First-principles data

Within PBE+D3(BJ), S₃SeTi₂ (P3̄m1) is found to have a unit cell volume of 223.2 Å³, a number of atoms in the cell of 12 and a volume per atom of 18.60 Å³. CuInPb₂ (P4/mmm) was studied in MACE-MPA-0 (machine-learned potential), where its unit cell volume (4 atoms) equals 102.6 Å³. Within r²SCAN+rVV10, GeTe₄Tm₂ (Fd3̄m) is found to have a unit cell volume of 1924 Å³, a number of atoms in the cell of 56 and a volume per atom of 34.35 Å³. Hf₄LiLuO₃₉Zr₁₅ (P1) was studied in DFT-r2SCAN, where its unit cell volume equals 709.8 Å³ and its number of formula units Z equals 1. Within r²SCAN+rVV10, C₆H₁₄N₄O₆Zn (P1̄) is found to have a unit cell volume of 543.1 Å³, a number of atoms in the cell of 62 and a volume per atom of 8.760 Å³. Within DFT-r2SCAN, O₄Ti₃ (Fmmm) is found to have a unit cell volume of 279.2 Å³ and a number of atoms in the cell of 28. Co₂NiPt₃ (Cmmm) was studied in DFT-r2SCAN, where its unit cell volume equals 160.0 Å³, its number of formula units Z equals 2 and its volume per atom equals 13.33 Å³. Within DFT-r2SCAN, Mg2PN3 (Cmc21) is found to have a unit cell volume (24 atoms) of 260.9 Å³. Ca₃MoO₅ (P1̄) was studied in DFT-r2SCAN, where its unit cell volume equals 472.7 Å³ and its number of atoms in the cell equals 36. Mg2MoO5 (Cmcm) was studied in SevenNet-0 (machine-learned potential), where its unit cell volume (Z = 4) equals 398.3 Å³ and its volume per atom equals 12.45 Å³. CuInO₂ (P3m1) was studied in PBE+D3(BJ), where its unit cell volume equals 56.57 Å³ and its number of atoms in the cell equals 4. CaF₆Pt (R3̄) was studied in DFT-PBE, where its unit cell volume (hexagonal axes, Z = 3) equals 394.1 Å³. Al₂AsP (Pmc2₁) was studied in GFN1-xTB (tight binding), where its unit cell volume equals 171.5 Å³, its number of formula units Z equals 2 and its volume per atom equals 21.44 Å³. wurtzite CdTe (P63mc) was studied in bond-order (force field), where its unit cell volume equals 136.4 Å³, its number of formula units Z equals 2 and its volume per atom equals 34.09 Å³. Within r²SCAN+rVV10, zinc-blende MnSe is found to have a unit cell volume of 196.1 Å³ and a number of formula units Z of 4. Cs2ReF6 (P-3m1) was studied in DFT-r2SCAN, where its unit cell volume equals 170.5 Å³ and its number of atoms in the cell equals 9. CaGa₂PdSi (I4mm) was studied in DFT (LDA), where its unit cell volume equals 178.1 Å³ and its number of atoms in the cell equals 10. CoNi₁₂Sn₃ (P4/mmm) was studied in DFT-PBEsol, where its unit cell volume equals 191.1 Å³, its number of formula units Z equals 1 and its volume per atom equals 11.94 Å³. Within DFT-PBEsol, GaI₈Mg₂Tl (Cmmm) is found to have a unit cell volume of 880.0 Å³, a number of atoms in the cell of 24 and a volume per atom of 36.67 Å³. Within PET-OMAD-S (machine-learned potential), HgS₂Zn (P4̄m2) is found to have a unit cell volume (4 atoms) of 88.17 Å³. Within mBEEF, PbMgSnS3 (Imm2) is found to have a unit cell volume (12 atoms) of 279.2 Å³. LuNa₂S₃ScSe (Pm) was studied in MACE-MPA-0 (machine-learned potential), where its unit cell volume (Z = 1) equals 176.0 Å³. Co₂Ni₂Pd₃ (R3m) was studied in DFT-PBEsol, where its unit cell volume (hexagonal axes) equals 261.0 Å³ and its number of atoms in the cell equals 21. Rb3KNa2Li2Te4 (Fmm2) was studied in PET-OMat-S (machine-learned potential), where its unit cell volume equals 1695 Å³ and its number of atoms in the cell equals 48.